According to PBE+U, Ba6Mn5O15 (space group R3) (remark: another spin order may be lower) has a total magnetic moment of 4.99 μB/formula unit.
According to r²SCAN, CuAu4 (space group I4/m) has a total magnetic moment of 0.00 μB/formula unit.
According to rev-vdW-DF2, CsBr2F (space group P4/mmm) has a total magnetic moment of 0.00 μB/formula unit.
At the r²SCAN+rVV10 level, SnHgS (space group P21/m) shows a total magnetic moment of 0.00 μB/formula unit.
According to r²SCAN+rVV10, InNiF6 (space group R-3) has a total magnetic moment of 3.00 μB/formula unit.
According to r²SCAN, Sc2CF2 (space group P-3m1) has a total magnetic moment of 0.00 μB/formula unit.
At the r²SCAN+rVV10 level, Rb2Pt3Te4 (space group Fddd) shows a total magnetic moment of 0.00 μB/formula unit.
According to r²SCAN, GeO2 (space group Pa-3) has a total magnetic moment of 0.00 μB/formula unit.
At the r²SCAN level, Bi4HgNb8Ta18 (space group P4/mmm) shows a total magnetic moment of 0.00 μB/formula unit.
According to DFT-LDA, MnAgTe2 (space group Cm) has a total magnetic moment of 0.00 μB/formula unit.
According to GGA-PBEsol, Cu2Mn2N (space group P4/mmm) (remark: another spin order may be lower) has a total magnetic moment of 6.17 μB/formula unit.
At the r²SCAN level, CuY2Te (space group Cmcm) shows a total magnetic moment of 0.00 μB/formula unit.
According to r²SCAN, LiTiOF3 (space group Cc) has a total magnetic moment of 0.00 μB/formula unit.
According to r²SCAN, Rb2Na2IrO4 (space group P21/c) has a total magnetic moment of 0.00 μB/formula unit.
At the GGA-PBEsol level, CoTiZrSi2 (space group I-4m2) (remark: another spin order may be lower) shows a total magnetic moment of 0.97 μB/formula unit.
According to r²SCAN+U, Fe8Zn3CuO16 (space group P-4m2) has a total magnetic moment of 0.00 μB/formula unit.